Simulation summary

| formula | symmetry | theory | result |
|---|---|---|---|
| BiLa4Te7 | P-4m2, No. 115 | r²SCAN+rVV10 | real part of the dielectric function at 633 nm 6.8; imaginary part of the dielectric function at 633 nm 4.3 |
| Sr3Ba4 | P6/mmm, No. 191 | r2SCAN | magnetic moment at the Sr site -0.04 μB |